First-principles data

We ran r²SCAN+rVV10 on Cd2SnAs4 (Pnma) (calculated at 600 K) and found that its cubic anharmonic force as a percentage of the harmonic force at classical thermal displacements is 27, its Γ_4ph as a percentage of Γ_total for heat-carrying phonons is 24 and its coherence contribution to lattice thermal conductivity in percent is 13.
When Cs2HgPo2 (C2/m) (+0.5% uniaxial strain along [001]) is calculated with PBEsol (remark: without LO-TO splitting), the highest-frequency Γ mode without LO–TO splitting is 170 cm^-1.
When K2Cu2PaSe4 (C2/m) is calculated with HSE06, the calculated direct band gap is 1.64 eV.
When FeZrTe (F-43m) is calculated with r2SCAN, the modulus of elasticity in shear is 81.8 GPa, the E is 207 GPa, the Poisson's ratio σ is 0.27, the mass per unit volume is 8.21 g/cm3, the bulk modulus B is 148 GPa and the universal anisotropy index A^U is 0.40.